Q: What does r2SCAN+rVV10 give for orthorhombic AuLa2ScTe5 (Cmc2_1, #36)?
A: The me* is 0.58 m_0.

Q: What does r2SCAN+rVV10 give for tetragonal Al2BiS4 (P4/nnc, #126)?
A: The phonon thermal conductivity κph in the direction where it is highest, from the Boltzmann equation with r2SCAN at 300 K is 8.82 W m⁻¹ K⁻¹.

Q: What does PBEsol give for cubic AuCdY2 (Fm-3m, #225)?
A: The lowest zone-center optical phonon frequency (negative if imaginary) is 47.29 cm-1.

Task: estimate the r2SCAN result for YFe2Al (Pmma).
Answer: net spin moment 1.05 μB/atom

Q: What does r2SCAN give for orthorhombic HfTaW (Imma, #74)?
A: The Hf 5d PDOS at EF (states/eV/Hf atom) is 1.48, the Ta 5d PDOS at EF (states/eV/Ta atom) is 0.93 and the W 5d PDOS at EF (states/eV/W atom) is 0.54.

Q: What does r2SCAN give for orthorhombic GeLa2S5 (Pbam, #55)?
A: The intensity reflection coefficient at 450 nm is 29 %, the intensity reflection coefficient at 550 nm is 27 %, the intensity reflection coefficient at 633 nm is 28 % and the intensity reflection coefficient at 650 nm is 29 %.

Task: estimate the r2SCAN result for monoclinic CuHf3Si3 (C2/m, #12).
Answer: shortest Cu–Si bond length 2.30 angstrom, Si–Si nearest-neighbor distance 2.39 angstrom and shortest Hf–Si bond length 2.71 angstrom

Q: What does r2SCAN give for monoclinic Ga2P4Sr3 (C2/c, #15) (T = 300 K)?
A: The κL ∥ a (within one 100 nm grain) is 1.5 W m⁻¹ K⁻¹, the lattice thermal conductivity along the b axis within a single 100 nm grain is 1.6 W m⁻¹ K⁻¹ and the lattice thermal conductivity along the c axis within a single 100 nm grain is 1.5 W m⁻¹ K⁻¹.

Task: estimate the r2SCAN result for YMgPtAg (F-43m).
Answer: Y 4d PDOS at EF (states/eV/Y atom) 1.10, Pt 5d PDOS at EF (states/eV/Pt atom) 0.21 and Ag 4d PDOS at EF (states/eV/Ag atom) 0.048

Task: estimate the r2SCAN result for orthorhombic BaIrMg2 (Cmcm, #63).
Answer: per-atom electron population of the occupied Ba(5p) states 6.0, Ba 5p-band center vs. EF (occupied states) -13.75 eV, per-atom electron population of the occupied Ir(5d) states 8.9 and Ir 5d-band center vs. EF (occupied states) -1.96 eV

Q: What does HSE06 give for Rb2Li2PuO4 (C2/m)?
A: The computed Eg^dir is 3.61 eV.

Task: estimate the r2SCAN result for tetragonal CuLa2NRu (P4/mmm, #123).
Answer: absorptive part of the interband relative permittivity at 0.5 eV 52, absorptive part of the interband relative permittivity at 0.75 eV 26, absorptive part of the interband relative permittivity at 1 eV 21, absorptive part of the interband relative permittivity at 1.25 eV 24, absorptive part of the interband relative permittivity at 1.5 eV 22 and absorptive part of the interband relative permittivity at 2 eV 18

Q: What does r2SCAN give for orthorhombic CaGa2Ge2Sr2 (Immm, #71)?
A: The g(EF) is 0.27 per eV per atom.

Task: estimate the r2SCAN result for tetragonal GeHf2Pt9 (P4/mmm, #123).
Answer: average net Bader charge per Hf atom 2.01 e, average net Bader charge per Pt atom -0.53 e and average net Bader charge per Ge atom 0.74 e

Q: What does MACE-MPA-0 (machine-learned potential) give for tetragonal NiPtRh4Zn6 (I4/mmm, #139)?
A: The B0 is 157 GPa.

Task: estimate the r2SCAN result for tetragonal AgAl4Ba2Zn3 (P-4m2, #115).
Answer: unscreened Drude plasma frequency ħω_p 4.69 eV, unscreened plasma energy (minimum over polarisation directions) 3.99 eV, lowest plasmon frequency 11.07 eV, plasmonic FOM (−Re ε/Im ε) at 633 nm 0.10, fraction of incident sunlight absorbed by an opaque specimen 38 % and visible transmittance T_vis at a film thickness of 10 nm 26 %

Q: What does HSE06 with spin–orbit coupling give for holes in Rb2KScF6 (I4/m) (remark: The holes are so heavy that they may hop rather than move in bands, which the calculation assumes)?
A: The Seebeck coefficient at 300 K and a carrier concentration of 1e+18 cm⁻³ is 839 uV/K, the Seebeck coefficient at 300 K and a carrier concentration of 1e+19 cm⁻³ is 641 uV/K, the Seebeck coefficient at 300 K and a carrier concentration of 1e+20 cm⁻³ is 442 uV/K and the Seebeck coefficient at 300 K and a carrier concentration of 1e+21 cm⁻³ is 244 uV/K.

Q: What does LDA give for monoclinic CuF2 (P21/c)?
A: The ΔEf is -1.64 eV per atom.
In the lab, it shows a formation enthalpy of -539 kJ/mol (298 K).

Q: What does r2SCAN give for monoclinic AgCu2F6 (C2/m, #12)?
A: The elastic shear modulus is 18.1 GPa, the Young's modulus E is 49.9 GPa, the Poisson's ratio ν is 0.38, the ρ is 5.05 g/cm³, the bulk modulus is 61.4 GPa and the universal anisotropic index is 1.1.

Q: What does r2SCAN with spin–orbit coupling give for p-type carriers in 413 MAX phase AlN3Ti4 (remark: The undoped crystal's own electrons and holes change the coefficient by 10 μV/K or more up to 10²¹ per cm³ at 300 K, up to 10²¹ at 600 K and up to 10²¹ at 900 K, and the second set's often at heavier doping and lower temperature too. Those values, of which some even have their sign reversed, hang on the overlap, and on giving electrons and holes the same relaxation time. r2SCAN can close a real gap. HSE06 gives these bands no gap)?
A: The Seebeck coefficient at 900 K and a carrier concentration of 1e+18 cm⁻³ is -42 uV/K, the Seebeck coefficient at 900 K and a carrier concentration of 1e+19 cm⁻³ is -42 uV/K, the Seebeck coefficient at 900 K and a carrier concentration of 1e+20 cm⁻³ is -40 uV/K and the Seebeck coefficient at 900 K and a carrier concentration of 1e+21 cm⁻³ is -18 uV/K.

Task: estimate the r2SCAN result for BeCu2GeTe4 (I-42m).
Answer: lowest zone-center optical phonon frequency (negative if imaginary) 63.28 cm-1

Q: What does r2SCAN+rVV10 with HSE06 band edges give for a BiITe/Mo0.75W0.25Te2 heterobilayer (remark: this method failed a lab check: barrier for holes)?
A: The barrier height for holes going from Mo0.75W0.25Te2 to BiITe is 0.758 eV.

Q: What does GW (G₀W₀@HSE06) give for rhombohedral CaPb4Te5 (R-3m, #166)?
A: The computed direct gap Eg,dir is 1.433 eV.

Task: estimate the r2SCAN result for orthorhombic Al2ScY2 (Immm, #71).
Answer: per-atom electron population of the occupied Y(4d) states 2.0, Y 4d-band center vs. EF (occupied states) -1.31 eV, per-atom electron population of the occupied Sc(3d) states 1.7, Sc 3d-band center vs. EF (occupied states) -1.02 eV, per-atom electron population of the occupied Al(3p) states 2.6 and Al 3p-band center vs. EF (occupied states) -1.61 eV